Calculated properties

## Be$_{2}$Zn$_{2}$TeSe$_{3}$ (space group Pm, monoclinic), ε$_{biax}$ = -1% in the (100) plane
DFT-r2SCAN results
lowest optical phonon at the zone centre (negative if imaginary): 55.48 cm⁻¹
mean electronic relative permittivity: 6.374
long-wavelength refractive index (mean over directions): 2.525

## YAlSn (space group P$\bar{6}$m2, hexagonal)
vdW-DF3-opt1 results
lowest optical phonon at the zone centre (negative if imaginary): -55.10 cm⁻¹

## CsRb$_{2}$Cl$_{3}$ (space group P$\bar{3}$m1, trigonal)
DFT-HSE06 results
lowest optical phonon at the zone centre (negative if imaginary): 43.50 cm⁻¹

## Cu$_{2}$CdSiS$_{2}$Te$_{2}$ (space group C2, monoclinic)
DFT (LDA) results
lowest optical phonon at the zone centre (negative if imaginary): 53.21 cm⁻¹

## Ag$_{4}$LiI$_{5}$ (space group R$\bar{3}$m, rhombohedral), lattice fixed to that of Na$_{4}$LiI$_{5}$
DFT-r2SCAN results
lowest optical phonon at the zone centre (negative if imaginary): -59.21 cm⁻¹
mean electronic relative permittivity: 5.241
long-wavelength refractive index (mean over directions): 2.289

## CaInCrF$_{6}$ (space group P312, trigonal), lattice fixed to that of CaInVF$_{6}$
DFT-PBEsol results
lowest optical phonon at the zone centre (negative if imaginary): 50.50 cm⁻¹

## Na$_{2}$TaNb$_{5}$O$_{16}$ (space group P1, triclinic)
DFT-PBEsol results
remark: doubtful: the cell isn't fully relaxed
lowest optical phonon at the zone centre (negative if imaginary): 68.68 cm⁻¹
mean electronic relative permittivity: 5.418
long-wavelength refractive index (mean over directions): 2.328

## MgY$_{2}$Al (space group Fm$\bar{3}$m, cubic)
SG4 results
lowest optical phonon at the zone centre (negative if imaginary): 157.7 cm⁻¹

## In$_{2}$Al$_{2}$PAs$_{3}$ (space group R3m, rhombohedral), +1.12% shear, axes [1$\bar{1}$00] and [11$\bar{2}$0]
GFN1-xTB (tight binding) results
lowest optical phonon at the zone centre (negative if imaginary): 10.87 cm⁻¹

## Y$_{6}$NbSe$_{12}$ (space group R$\bar{3}$, rhombohedral)
DFT-PBEsol results
lowest optical phonon at the zone centre (negative if imaginary): -58.56 cm⁻¹

## Mg$_{3}$BeN$_{2}$O (space group P4/mmm, tetragonal)
DFT-PBEsol results
lowest optical phonon at the zone centre (negative if imaginary): 179.1 cm⁻¹

## Ba$_{2}$PdH$_{4}$ (space group I4/mmm, tetragonal)
DFT-PBEsol results
lowest optical phonon at the zone centre (negative if imaginary): 69.64 cm⁻¹

## Ba2Ca2Au4As3P (space group Cm), at 3 GPa
PET-MAD-S 1.6 (machine-learned potential) results
lowest optical phonon at the zone centre (negative if imaginary): 48.84 cm⁻¹

## A-type gadolinium oxide
DFT-HSE06 results
lowest optical phonon at the zone centre (negative if imaginary): 103.7 cm⁻¹

## Ba$_{4}$SiGeO$_{8}$ (space group Pmn2$_{1}$, orthorhombic), pressurized to 8 GPa
rigid-ion Morse (force field) results
lowest optical phonon at the zone centre (negative if imaginary): -68.44 cm⁻¹

## V$_{4}$C$_{2}$AsSe (space group P$\bar{6}$m2, hexagonal)
PET-MAD-S 1.6 (machine-learned potential) results
lowest optical phonon at the zone centre (negative if imaginary): 121.7 cm⁻¹

## Ti2Ni2GeSi (space group R3m), on the lattice of Ti2Pt2GeSi
DFT-HSE06 results
lowest optical phonon at the zone centre (negative if imaginary): 78.34 cm⁻¹

## B19 VPt, +1.6% [010] uniaxial strain
DFT-HSE06 results
lowest optical phonon at the zone centre (negative if imaginary): -97.28 cm⁻¹

## HfPb$_{2}$ (space group P4/nmm, tetragonal), lattice fixed to that of HfSb$_{2}$
DFT-HSE06 results
lowest optical phonon at the zone centre (negative if imaginary): 29.98 cm⁻¹

## LiSnAs (space group P63mc)
DFT-PBEsol results
lowest optical phonon at the zone centre (negative if imaginary): 48.07 cm⁻¹

## NiAs-type magnesium selenide, ε$_{biax}$ = +1.5% in the (0001) plane
DFT-r2SCAN results
lowest optical phonon at the zone centre (negative if imaginary): 123.1 cm⁻¹
mean lattice thermal conductivity at 300 K: 3.944 W/(m K)
lattice thermal conductivity across the c axis at 300 K: 3.433 W/(m K)
lattice thermal conductivity along the c axis at 300 K: 4.966 W/(m K)
mean lattice thermal conductivity at 300 K with a single isotope of each element: 4.051 W/(m K)

## CdZn$_{3}$Se$_{4}$ (space group P$\bar{4}$m2, tetragonal), ε$_{biax}$ = -0.75% in the (110) plane
CHGNet 0.3.0 (machine-learned potential) results
lowest optical phonon at the zone centre (negative if imaginary): 25.87 cm⁻¹

## PbPtS$_{2}$Se$_{2}$ (space group Imm2, orthorhombic)
DFT-PBEsol results
lowest optical phonon at the zone centre (negative if imaginary): 36.38 cm⁻¹

## SiBr$_{2}$Cl (space group C2/m, monoclinic), pressurized to 1 GPa
MACE-MPA-0+D3(BJ) (machine-learned potential) results
lowest optical phonon at the zone centre (negative if imaginary): 28.05 cm⁻¹